Formula & Symmetry & Case & Functional & Result \\
\hline
In$_2$SrBa$_2$As$_4$ & #12 & holes & HSE06 + spin-orbit coupling & highest power factor normalised by the relaxation time at 300 K with a Seebeck coefficient of magnitude no less than 100 microvolts per K 6.7 ×10¹⁰ W/(m K² s) \\
GaIn$_5$F$_8$ & #82 & holes & HSE06 + spin-orbit coupling & maximum power factor per unit relaxation time (PF/τ) at 300 K 16 ×10¹⁰ W/(m K² s); maximum power factor per unit relaxation time (PF/τ) at 600 K 18 ×10¹⁰ W/(m K² s); maximum power factor per unit relaxation time (PF/τ) at 900 K 18 ×10¹⁰ W/(m K² s) \\
MgZnSnSe4 & I-4 & electrons & HSE06 + spin-orbit coupling & maximum power factor per unit relaxation time (PF/τ) at 300 K 3.8 ×10¹⁰ W/(m K² s); maximum power factor per unit relaxation time (PF/τ) at 600 K 12 ×10¹⁰ W/(m K² s); maximum power factor per unit relaxation time (PF/τ) at 900 K 23 ×10¹⁰ W/(m K² s) \\
Bi$_2$Ca$_2$O$_2$Se$_3$ & #12 & electrons as charge carriers & HSE06 + spin-orbit coupling & maximum power factor per unit relaxation time (PF/τ) at 300 K 21 ×10¹⁰ W/(m K² s); maximum power factor per unit relaxation time (PF/τ) at 600 K 50 ×10¹⁰ W/(m K² s); maximum power factor per unit relaxation time (PF/τ) at 900 K 68 ×10¹⁰ W/(m K² s) \\